Computed values

Q: What does r2SCAN meta-GGA give for In₄AuPt₂ (R3̄m)?
A: The ε2^inter(0.5 eV) is 72, the ε2^inter(0.75 eV) is 47, the ε2^inter(1 eV) is 35, the ε2^inter(1.25 eV) is 18, the ε2^inter(1.5 eV) is 12 and the ε2^inter(2 eV) is 9.4.

Q: What does r2SCAN+rVV10 give for LiH₂F₃ (Pnma)?
A: The electron effective mass is 0.66 mₑ.

Q: What does r2SCAN meta-GGA give for Ca2Au9Zn3 (C222)?
A: The Vzz(Ca) is 0.51 ×10²¹ V/m², the η of the EFG at Ca is 0.07, the Ca quadrupolar coupling constant CQ (absolute value) is 0.504 MHz and the max. NQR freq. (Ca) is 0.108 MHz.

Q: What does r2SCAN+rVV10 with HSE06 band edges give for BN(0001) [P6₃/mmc] with a GaN(110) [F4̄3m] overlayer?
A: The valence band offset (GaN relative to BN) is 0.30 eV and the conduction band offset (GaN relative to BN) is -2.22 eV.

Q: What does r2SCAN meta-GGA give for In₃IrMg₃ (P6₃/mmc)?
A: The ΔEf is -0.24 eV per atom.

Q: What does PET-OMAD-S (machine-learned potential) give for Ta6ZnAu (P4/mmm) (remark: without LO-TO splitting)?
A: The highest Γ-point phonon frequency is 185 cm^-1.

Task: estimate the r2SCAN + spin-orbit coupling result for p-type conduction in InTe₂Se (P2₁/m) (remark: The undoped crystal's own electrons and holes change the coefficient by 10 μV/K or more up to 10²¹ per cm³ at 300 K, up to 10²¹ at 600 K and up to 10²¹ at 900 K, and the second set's often at heavier doping and lower temperature too. Those values, of which some even have their sign reversed, hang on the overlap, and on giving electrons and holes the same relaxation time. r2SCAN can close a real gap).
Answer: absolute Seebeck coefficient S(T = 300 K) at doping level N = 1e+18 cm⁻³ 0 μV K⁻¹, absolute Seebeck coefficient S(T = 300 K) at doping level N = 1e+19 cm⁻³ 0 μV K⁻¹ and absolute Seebeck coefficient S(T = 300 K) at doping level N = 1e+21 cm⁻³ -1 μV K⁻¹

Task: estimate the r2SCAN+rVV10 result for a-Si₀.₇₃P₀.₁₆B₀.₁₁Ox (remark: a learned potential made the glass).
Answer: harmonic lattice specific heat CV at 500 K 0.983 J/g·K and harmonic lattice specific heat CV at 600 K 1.05 J/g·K

Task: estimate the r2SCAN+rVV10 result for UPbK₂S₄ (P2/m).
Answer: electron effective mass along b 2.9 mₑ and electron effective mass along the c axis 4.7 mₑ

Task: estimate the r2SCAN meta-GGA result for InMgNa₂ (F4̄3m).
Answer: density of states at the Fermi level 0.40 per eV per atom

Task: estimate the r2SCAN meta-GGA result for CsReC₃N₃ (Fm3̄m).
Answer: Re 5d contribution to N(EF) in states per eV per Re atom 1.01, C 2p contribution to N(EF) in states per eV per C atom 0.12 and N 2p contribution to N(EF) in states per eV per N atom 0.044

Q: What does r2SCAN meta-GGA give for Zr2FeCo3 (R-3m)?
A: The reflectivity (450 nm) is 57 %, the reflectivity (550 nm) is 60 %, the reflectivity (633 nm) is 58 % and the reflectivity (650 nm) is 59 %.

Task: estimate the r2SCAN meta-GGA result for GaPtFe₂ (F4̄3m).
Answer: K0 184 GPa

Q: What does r2SCAN meta-GGA give for CdCu₂GeSeS₃ (Cm)?
A: The highest longitudinal-optic (LO) polar mode frequency is 377 cm^-1.

Q: What does r2SCAN meta-GGA give for ZnPt₅Ni₄ (P4/mmm)?
A: The theoretical band-gap energy (incl. SOC) is 0.00 eV.

Task: estimate the r2SCAN+rVV10 result for Ga₂HgTe₃Se (P1).
Answer: mean Hg Bader volume 28.2 Å^3, mean Ga Bader volume 17.3 Å^3, mean Te Bader volume 38.8 Å^3 and mean Se Bader volume 32.9 Å^3